DFT results

## KScO$_{2}$ (R$\bar{3}$m)
the Bethe-Salpeter equation (on r2SCAN's bands) results
BSE binding energy of the lowest singlet exciton: 0.928 eV
energy separation from S$_{1}$ to the first bright excitonic state: 0.000 meV
total oscillator strength of the first bright excitonic transition: 1.80 per nm³
oscillator strength f of the lowest-energy bright exciton, maximized over light polarization: 2.7 per nm³
singlet–triplet energy gap ΔE$_{ST}$: 179.2 meV

## KAcS2 (P63/mmc)
the Bethe-Salpeter equation (on r2SCAN's bands) results
BSE binding energy of the lowest singlet exciton: 0.495 eV
energy separation from S$_{1}$ to the first bright excitonic state: 104 meV
E(first non-dark singlet) − E(S$_{1}$): 104 meV
singlet–triplet energy gap ΔE$_{ST}$: 99.5 meV